We ran r2SCAN+rVV10 on the (010) surface of Ta6Nb5 (C2/m) and found that its specific surface energy is 2.70 J m⁻².
When the (100) surface of BaCu2Te2 (Pnma) (ending in Ba over Te) is calculated with r2SCAN+rVV10, the specific surface energy is 0.67 J m⁻².